| Formula | Space group | Method | Result |
|---|---|---|---|
| Zn₈Ga₂Al | C2/m, no. 12 | r²SCAN | hull distance 47 meV per atom; cohesive energy of the solid 1.87 eV atom⁻¹; DOS at the Fermi level 0.24 per eV per atom; Sommerfeld parameter γ from the bare DOS at EF 6.2 mJ/(mol K²); mass density 6.72 g/cm^3 |
| PrPS₄ | I4₁/acd, no. 142 | r²SCAN | vibrational entropy S_vib at T = 50 K 19.2 J/(mol K); vibrational entropy S_vib at T = 100 K 56.4 J/(mol K); vibrational entropy S_vib at T = 200 K 121.8 J/(mol K); vibrational entropy S_vib at T = 298 K 169.8 J/(mol K); vibrational entropy S_vib at T = 600 K 265.8 J/(mol K); vibrational entropy S_vib at T = 1000 K 340.2 J/(mol K) |
| CaMg5Rh2 | Immm | r²SCAN | hull distance 58 meV per atom; cohesive energy of the solid 3.00 eV atom⁻¹; DOS at the Fermi level 0.41 per eV per atom; Sommerfeld parameter γ from the bare DOS at EF 7.68 mJ/(mol K²); mass density 3.60 g/cm^3 |
| TaNbRu | I4mm, no. 107 | PBEsol+DMFT | Sommerfeld coefficient γ 8.928 mJ/(mol K²) |